formula  symmetry  method  result
tetragonal lithium plutonium fluoride (Li2PuF8)  I4/mmm, No. 139  r²SCAN+U  hull distance 116 meV/atom; theoretical density 5.11 g/cm³
WMo2Te4Se2  P-6m2  r²SCAN+rVV10  hull distance 42 meV/atom; cohesive energy 4.35 eV/atom; theoretical density 7.81 g/cm³; formation energy per atom including spin-orbit coupling -0.352 eV/atom